* Sr3CaTi4O12 [C2], (20-3) surface: r²SCAN surface IP 5.72 eV
* orthorhombic BaTiO3, N_O defect, site 4e at 0.5 0.24 0.27: r²SCAN with HSE06 band edges (remark: By its imaginary polar vibration the perfect crystal would distort at 0 K, and these numbers are for the undistorted form) luminescence band width at 300 K for capture of an electron by the defect with charge 0 0.65 eV
* amorphous 77.3In2O3–18.2WO3–4.5Al2O3 (mol%): r²SCAN+rVV10 (remark: a learned potential made the glass) density (d) 6.792 g/cm^3, E-modulus 96.837 GPa, mean coordination of the cations 5.533, average bond length 2.113 Å, formation energy per atom -1.909 eV atom⁻¹
* ZrCo5B2 [Immm]: r²SCAN Zr 4d electron count per atom (filled states) 3.0, Zr 4d-band center vs. EF (occupied states) -2.93 eV, Co 3d electron count per atom (filled states) 7.8, Co 3d-band center vs. EF (occupied states) -2.75 eV, B 2p electron count per atom (filled states) 2.8, B 2p-band center vs. EF (occupied states) -4.35 eV
* AgZn2Ga3 [Fddd]: r²SCAN E_f 0.07 eV atom⁻¹
* Ce3Si6N11 [No. 100]: r²SCAN average net Bader charge per Ce atom 1.98 e, average net Bader charge per Si atom 3.18 e, average net Bader charge per N atom -2.28 e
* LaRh2P2 [No. 129]: r²SCAN lightness (L*) 72, a* (CIELAB colour) 5, b* (CIELAB color) 4, chroma C* 6
* Ba2PdZn3Sn4 [No. 115]: r²SCAN E_f -0.52 eV atom⁻¹
* Mg3CdBr8 [No. 166]: r²SCAN+rVV10 energy above hull (E_hull) 5 meV/atom, cohesive energy (E_coh) 3.09 eV atom⁻¹, theoretical density 4.19 g/cm^3
* InB5O8(OH)2 [No. 5]: r²SCAN ion-clamped dielectric constant 2.97, ionic contribution to the dielectric constant 5.02, refr. index 1.72, refractive index anisotropy (Δn) 0.053, normal-incidence reflectivity from ε∞ 0.071, electronic polarizability 13.6 Å³ per formula unit
* NbWS4 [No. 6]: r²SCAN+rVV10 interband imaginary permittivity ε″ at 3 eV 11, interband imaginary permittivity ε″ at 5 eV 11
* NiCu4 [No. 139]: EAM (force field) elastic stiffness c44 84.34 GPa, ν_VRH 0.312, longitudinal sound velocity vl (polycrystalline) 4.851 km s⁻¹, isotropic aggregate VS 2.538 km s⁻¹, θD from the mean sound velocity 372.8 K
* LaMgRuIn3 [Pmma]: r²SCAN D(EF) 0.50 per eV per atom
* BaIrZn2Sn [No. 123]: r²SCAN E_f -0.39 eV atom⁻¹
* AgAuN4Te2 [No. 2], -0.75% uniaxial strain along [010]: HSE06+D3 lowest zone-center optical phonon frequency (negative if imaginary) 27.62 cm-1
* Al2SbP [No. 115], hole carriers: r²SCAN + spin-orbit coupling (remark: The undoped crystal's own electrons and holes change the coefficient by 10 μV/K or more up to 10¹⁸ per cm³ at 900 K, and the second set's often at heavier doping and lower temperature too. Those values hang on the gap, and on giving electrons and holes the same relaxation time. r2SCAN usually makes a gap too narrow. HSE06 gives these bands a gap of 1.05 eV) Seebeck coefficient at 900 K and a carrier concentration of 1e+18 cm⁻³ 477 μV K⁻¹, Seebeck coefficient at 900 K and a carrier concentration of 1e+19 cm⁻³ 439 μV K⁻¹, Seebeck coefficient at 900 K and a carrier concentration of 1e+20 cm⁻³ 267 μV K⁻¹, Seebeck coefficient at 900 K and a carrier concentration of 1e+21 cm⁻³ 139 μV K⁻¹